compound & symmetry & system & theory & remark & CBM depth below vacuum [eV] \\
\hline
α-cristobalite GeO₂ & P4₁2₁2, no. 92 & (100) surface, thickness t = 7.5 Å & r²SCAN+rVV10 & - & 4.43 \\
antifluorite Sr₂Si & - & (110) surface, outermost layer half a layer of Sr₂Si, subsurface Sr₂Si, from the bulk band edges & DFT (r2SCAN) & - & 2.46 \\
ZrSe2I2 & - & P substituting for Se (site 1 of 2) in a sheet, 1 in 12 & WC & doubtful & 4.99 \\
CaMg₅As₄ & P3̄m1, no. 164 & (101̄2) surface, outermost layer Mg, subsurface Mg and As, from the bulk band edges & hybrid DFT (HSE06) & - & 2.28 \\
LiPN₂ & I4̄2d, no. 122 & (110) surface, outermost layer N, subsurface LiP, from the bulk band edges & DFT (r2SCAN) & - & 2.47 \\
SrCaSiO₄ & P2₁/m, no. 11 & (001) surface, outermost layer Sr, subsurface O, from the bulk band edges & hybrid DFT (HSE06) & - & -1.71 \\
Rh₂O₃(II) & - & (100) surface, outermost layer O, subsurface Rh, from the bulk band edges & hybrid DFT (HSE06) & - & 3.24 \\
Ba₇CaIr₂O₁₂ & R32, no. 155 & (101̄1) surface, outermost layer O, subsurface 2 Ba, from the bulk band edges & DFT (r2SCAN) & The ionisation energy lies outside the usual range, so it may be wrong & 1.57 \\
BaSeS & Cmcm & sheet, 2 layers & HSEsol & - & 3.20 \\
Zn₅Te₄S & Imm2, no. 44 & (100) surface, outermost layer Zn₅Te₄S, subsurface Zn₅Te₄S, from the bulk band edges & r²SCAN+rVV10 & - & 3.81 \\
Ba₂GeSe₄ & P2₁/m, no. 11 & (001) surface, outermost layer Ba, subsurface Se, from the bulk band edges & hybrid DFT (HSE06) & - & 2.12 \\
LaInPo₂ & Amm2, no. 38 & (010) surface, thickness t = 8.9 Å & HISS+SOC & - & 3.53 \\
Sn₃(P₂O₇)₂ & P2₁/c, no. 14 & (111̄) surface, outermost layer O, subsurface SnO, P and SnO, from the bulk band edges & hybrid DFT (HSE06) & - & 2.81 \\
KMgP & P4/nmm, no. 129 & (001) surface, outermost layer K, subsurface P, from the bulk band edges & DFT (r2SCAN) & - & -0.31 \\
Cs₂PbCl₂Br₂ & I4/mmm, no. 139 & (100) surface, thickness t = 8.4 Å & HISS & - & 2.29 \\
Co₂FeO₄ & Imma, no. 74 & (001) surface, outermost layer half a layer of Co, subsurface Co₂O₄, from the bulk band edges & r²SCAN+U & - & 3.76 \\
YSe₂ & P2₁/c, no. 14 & (100) surface, outermost layer half a layer of Se, subsurface Y, from the bulk band edges & hybrid DFT (HSE06) & - & 5.44 \\
La₂ScAlS₆ & P2₁/c, no. 14 & (001) surface, outermost layer half a layer of La₂S₂, subsurface 2 S, ScAl, 2 S and La₂S₂, from the bulk band edges & DFT (r2SCAN) & - & 2.87 \\
CaPb₂UO₆ & P2₁/c, no. 14 & (001) surface, outermost layer PbO, subsurface O, from the bulk band edges & DFT (r2SCAN) & - & 3.67 \\
vacancy-ordered double perovskite K₂TiCl₆ & Fm3̄m, no. 225 & (111) surface, thickness t = 5.6 Å & TM & - & 4.47 \\
CuPO₃F & P1̄, no. 2 & (010) surface, outermost layer half a layer of O, subsurface CuO, F, P, O, half a layer of O and F, from the bulk band edges & DFT (r2SCAN) & - & 5.86 \\
SrGeF & - & (112̄0) slab, roughly 8 angstroms thick, using the ordered phase's crystallographic axes, outermost germanium atoms replaced by lead & rMS-RPBEl & - & 2.90 \\
Ga₂STe₂ & Imm2, no. 44 & (100) surface, thickness t = 8.2 Å & DFT (LDA) & - & 4.10 \\
V₂CdBr₆ & C2/m, no. 12 & 2D form, N = 2 layers & HSE06+D3 & not the ground state & 3.14 \\